RuSe2 (Pa-3)
functional: DFT-PBEsol
G_Hill: 102.8 GPa
VRH Young's modulus: 254.3 GPa
elastic stiffness coefficient c11: 347.0 GPa
elastic stiffness coefficient c12: 68.28 GPa
elastic stiffness coefficient c44: 83.68 GPa

tetragonal RuCoGa2 (P4/mmm)
functional: PET-OMAD-S (machine-learned potential)
average volume per atom: 12.5 A^3/atom

rhombohedral KInW2O8 (R-3)
functional: DFT-r2SCAN
density: 5.56 g/cc
cohesive energy: 5.71 eV atom⁻¹

trigonal Ni3Bi5S2 (P-3m1)
functional: DFT-r2SCAN
average volume per atom: 22.3 A^3/atom